crystal, space group, system, functional, mean phonon energy (hole capture at charge +3) [meV]
GaInZnO4, R3m, W on the Zn site, HSE06, 78